Calculations on Cl2 F1 Tl1 V1 (P4/mmm) with r²SCAN+U yield an energy above the convex hull of 46 meV per atom, a ρ of 5.41 g cm⁻³ and an energy of formation including the spin-orbit interaction of -1.780 eV per atom.